Simulation summary

Formula  Space group  Functional  Cell volume V [Å³]  Number of formula units Z
rock-salt YBi  Fm-3m  DFT (PBE)  253.3  4